crystal  symmetry  method  result
Ba5O6H2  No. 164  r2SCAN+rVV10  geometric thickness of one layer (without vdW radii) 17.20 Å; monolayer strain on release from the crystal 0.2 %; interlayer spacing in the crystal 18.14 Å; distance of closest approach between atoms of different layers 2.45 Å
ZnCoTeO3Br2  No. 56  r2SCAN+U+rVV10  geometric thickness of one layer (without vdW radii) 6.34 Å; interlayer spacing in the crystal 7.91 Å; distance of closest approach between atoms of different layers 3.33 Å
PdSO4  No. 9  r2SCAN+rVV10  geometric thickness of one layer (without vdW radii) 1.79 Å; monolayer strain on release from the crystal 0.0 %; interlayer spacing in the crystal 4.38 Å; distance of closest approach between atoms of different layers 2.96 Å
Cr3TeI6Cl  No. 156  r2SCAN+U+rVV10  geometric thickness of one layer (without vdW radii) 3.20 Å; interlayer spacing in the crystal 6.48 Å; distance of closest approach between atoms of different layers 4.01 Å